Calculated properties

## rhombohedral ZrBr2 (space group R3m)
diffusion Monte Carlo on cohesion (with LDA's fixed nodes) results
atomisation energy per atom calculated with diffusion QMC: 4.45 eV atom⁻¹

## CsAgO (space group Cmcm)
diffusion Monte Carlo on cohesion (with LDA's fixed nodes) results
atomisation energy per atom calculated with diffusion QMC: 2.75 eV atom⁻¹

## berlinite (AlPO4) (space group P3121)
diffusion Monte Carlo on cohesion (with LDA's fixed nodes) results
atomisation energy per atom calculated with diffusion QMC: 5.96 eV atom⁻¹

## zinc blende MgTe
diffusion Monte Carlo on cohesion (with LDA's fixed nodes) results
atomisation energy per atom calculated with diffusion QMC: 3.07 eV atom⁻¹
measured: MgTe (phase not stated): cohesive energy = 132 kcal/mol (four-coordinate structure)

## hexagonal Al3BC (space group P63/mmc)
diffusion Monte Carlo on cohesion (with LDA's fixed nodes) results
atomisation energy per atom calculated with diffusion QMC: 5.00 eV atom⁻¹

## monoclinic Sr(NH3)2Cl2 (space group C2/m)
diffusion Monte Carlo on cohesion (with LDA's fixed nodes) results
atomisation energy per atom calculated with diffusion QMC: 3.58 eV atom⁻¹

## α-Be3N2
diffusion Monte Carlo on cohesion (with LDA's fixed nodes) results
atomisation energy per atom calculated with diffusion QMC: 5.16 eV atom⁻¹